First-principles data

SnLaO (P4/nmm, No. 129) was studied in r2SCAN+rVV10, where its unit cell volume equals 138.7 Å³, its number of formula units Z equals 2 and its volume per atom equals 23.11 Å³.
Within LDA, half-Heusler PtScSb is found to have a cell volume V (12 atoms) of 244.5 Å³.
La2Te (Pnma) was studied in r2SCAN+rVV10, where its unit cell volume (36 atoms) equals 1228 Å³.
NbLi2F6 (P-31m, No. 162) was studied in r2SCAN, where its volume of the conventional unit cell (Z = 1) equals 96.75 Å³ and its volume per atom equals 10.75 Å³.